[PET-OMat-S+D3(BJ) (machine-learned potential)] CsKS (space group Pnma): unit cell volume (12 atoms) = 411.3 Å³
[vdW-DF3-opt2] PdSn2 (space group I41/acd, #142): unit cell volume = 1057 Å³, number of atoms in the cell = 48
[r2SCAN] Ag2BeSiSe4 (space group I-4, #82): unit cell volume (Z = 2) = 357.4 Å³
[PBEsol] Zr8In (space group I4/mmm, #139): unit cell volume = 396.4 Å³, number of formula units Z = 2
[r2SCAN] La3AuSiS7 (space group P63, #173): unit cell volume (Z = 2) = 555.1 Å³, volume per atom = 23.13 Å³
[MACE-MPA-0 (machine-learned potential)] Tl3PO4 (space group P63): unit cell volume (Z = 2) = 359.1 Å³
[r2SCAN] Na4LiIO6 (space group C2/m, #12): unit cell volume = 280.1 Å³, number of atoms in the cell = 24, volume per atom = 11.67 Å³
[rev-vdW-DF2] alpha-GeTe (space group R3m): unit cell volume (hexagonal axes) = 165.1 Å³, number of atoms in the cell = 6